compound & symmetry & case & method & ε$_{s}$ \\
\hline
RaSrBr4 & R-3m & +2% biaxial strain in the (0001) plane & r²SCAN & 9.1 \\